1. Cu4Al3 [No. 146]: SOGGA unit-cell volume (hexagonal axes) 266.2 Å³, number of atoms in the cell 21
2. Ba2RuH6 [No. 225]: revTPSS conventional cell volume (Z = 4) 506.2 Å³
3. BaZrF6 [No. 67]: MACE-MPA-0+D3(BJ) (machine-learned potential) cell volume V (Z = 4) 497.2 Å³
4. Ni3Cu2Ga [No. 65]: MACE-MPA-0 (machine-learned potential) unit cell volume (Z = 2) 140.0 Å³, volume per atom 11.67 Å³
5. YTeBr [Pmmn]: r²SCAN+rVV10 volume of the unit cell 208.6 Å³, number of formula units Z 2
6. Al4P3As [No. 8]: PBEsol unit cell volume 336.2 Å³, number of formula units Z 2
7. FeGa4Al [I4/mcm]: r²SCAN unit cell volume 379.2 Å³, number of formula units Z 4
8. Nb4W3Mo [No. 6]: PBE volume of the unit cell 134.8 Å³, number of formula units Z 1
9. Ag2POF5 [No. 44]: SevenNet-l3i5 (machine-learned potential) unit cell volume 307.6 Å³, number of formula units Z 2
10. LaAlO3 [No. 140]: PET-OMat-S (machine-learned potential) cell volume (Z = 4) 222.5 Å³
11. Y3ScGa4 [Im-3m]: PET-OMAD-S (machine-learned potential) conventional cell volume (16 atoms) 336.8 Å³
12. Cu7Se4 [No. 164]: r²SCAN conventional cell volume 396.4 Å³, number of atoms in the cell 22
13. BaTiS3 [No. 167]: r²SCAN cell volume (hexagonal axes, Z = 6) 671.7 Å³
14. AuB2 [No. 191]: r²SCAN unit cell volume 33.05 Å³, number of atoms in the cell 3
15. tetragonal BiOCl [No. 129]: r²SCAN+rVV10 unit cell volume (Z = 2) 111.4 Å³, volume per atom 18.57 Å³
16. Nb2Ir3Co3 [Amm2]: PBEsol unit cell volume 213.0 Å³, number of atoms in the cell 16